DFT results

When La(Sr) in Sr3InRhO6 (R-3c) (growth conditions giving the lowest defect formation energy) is calculated with r2SCAN with HSE06 band edges (remark: further charges may be stable), the defect formation energy at the valence band maximum (q = +1) is -1.16 eV, the defect formation energy at the valence band maximum (q = 0) is 1.27 eV and the defect formation energy at the valence band maximum (q = -1) is 5.23 eV.

We ran r2SCAN with HSE06 band edges on Li(Sr) in Sr3B2S6 (C2/c) (4e site at (0, 0.02, 0.25), most favorable growth conditions for the defect) and found that its defect formation energy at the valence band maximum (q = +1) is 0.73 eV, its defect formation energy at the valence band maximum (q = 0) is 0.88 eV and its defect formation energy at the valence band maximum (q = -1) is 1.71 eV.

When F(O) in edgarbaileyite (Hg6Si2O7) (8j site, fractional coordinates 0.19, 0.18, 0.26, in equilibrium with the competing phases the host would decompose into) is calculated with r2SCAN with HSE06 band edges, the defect formation energy at the valence band maximum (q = +1) is -0.62 eV and the defect formation energy at the valence band maximum (q = -1) is 3.47 eV.

When Sc(As) in zircon-type ScAsO4 (growth conditions giving the lowest defect formation energy) is calculated with r2SCAN with HSE06 band edges, the defect formation energy at the valence band maximum (q = +2) is 1.79 eV, the defect formation energy at the valence band maximum (q = +1) is 3.37 eV and the defect formation energy at the valence band maximum (q = -2) is 9.49 eV.

When V(Te) in ZnBeTe2 (Pmn2_1) (2a site (0, 0.86, 0.23), most favorable growth conditions for the defect) is calculated with r2SCAN+rVV10 with HSE06 band edges (remark: further charges may be stable), the defect formation energy at the valence band maximum (q = +2) is 1.39 eV, the defect formation energy at the valence band maximum (q = +1) is 2.42 eV, the defect formation energy at the valence band maximum (q = 0) is 2.66 eV, the defect formation energy at the valence band maximum (q = -1) is 4.28 eV and the defect formation energy at the valence band maximum (q = -2) is 5.78 eV.

We ran r2SCAN with HSE06 band edges on Ga(Ag) in α-AgGaO2 (R-3m) (μ_i fixed by the host's decomposition phases) (remark: further charges may be stable) and found that its defect formation energy at the valence band maximum (q = +2) is 1.61 eV, its defect formation energy at the valence band maximum (q = +1) is 2.49 eV and its defect formation energy at the valence band maximum (q = 0) is 3.61 eV.

When Sn(Cd) in ordered CdSnSb0.5P1.5 (C2) (growth conditions giving the lowest defect formation energy) is calculated with r2SCAN+rVV10 with HSE06 band edges (remark: further charges may be stable), the defect formation energy at the valence band maximum (q = +2) is -0.22 eV, the defect formation energy at the valence band maximum (q = +1) is 0.44 eV and the defect formation energy at the valence band maximum (q = 0) is 1.18 eV.

When Ba(Rb) in RbYS2 (R-3m) (growth conditions giving the lowest defect formation energy) is calculated with r2SCAN+rVV10 with HSE06 band edges, the defect formation energy at the valence band maximum (q = +1) is -2.55 eV and the defect formation energy at the valence band maximum (q = 0) is 0.64 eV.

When Se(i) in SnSiSe3 (P2_1/c) (growth conditions giving the lowest defect formation energy) is calculated with r2SCAN+rVV10 with HSE06 band edges, the defect formation energy at the valence band maximum (q = +2) is 0.36 eV, the defect formation energy at the valence band maximum (q = +1) is 0.76 eV, the defect formation energy at the valence band maximum (q = 0) is 1.28 eV and the defect formation energy at the valence band maximum (q = -2) is 3.12 eV.

When N(O) in Li5AlO4 (Pbca) (Wyckoff position 8c at (0.01, 0.51, 0.75), growth conditions giving the defect its lowest formation energy) is calculated with r2SCAN with HSE06 band edges, the defect formation energy at the valence band maximum (q = 0) is 2.04 eV and the defect formation energy at the valence band maximum (q = -1) is 5.34 eV.

When Cr(Ca) in Ca4SiN4 (P2_1/c) (4e site at (0.05, 0.08, 0.38), most favorable growth conditions for the defect) is calculated with r2SCAN with HSE06 band edges (remark: further charges may be stable), the defect formation energy at the valence band maximum (q = +4) is -1.45 eV, the defect formation energy at the valence band maximum (q = +3) is -1.09 eV, the defect formation energy at the valence band maximum (q = +2) is -0.58 eV, the defect formation energy at the valence band maximum (q = +1) is 0.51 eV and the defect formation energy at the valence band maximum (q = 0) is 2.01 eV.

When H(i) in Ca3Al2N4 (C2/c) (growth conditions giving the lowest defect formation energy) is calculated with r2SCAN with HSE06 band edges (remark: further charges may be stable), the defect formation energy at the valence band maximum (q = +1) is -0.81 eV and the defect formation energy at the valence band maximum (q = -1) is 3.64 eV.